First-principles data

Crystal & Space group & Functional & Convex hull distance ΔE_hull [meV per atom] & Cohesive energy per atom [eV per atom] & Total DOS at the Fermi energy [per eV per atom] & Unrenormalized Sommerfeld coefficient γ_0 [mJ/(mol K²)] & D_calc [g/cm^3] & Formation energy per atom including spin-orbit coupling [eV per atom] \\
\hline
Ga2La2PdPt3 & P3m1, trigonal & r²SCAN & 39 & 5.37 & 0.44 & 8.24 & 11.11 & -1.010 \\
MgPt2Sc3 & Pmc2_1, orthorhombic & r²SCAN & 17 & 5.18 & 0.93 & 13.20 & 7.59 & -0.978 \\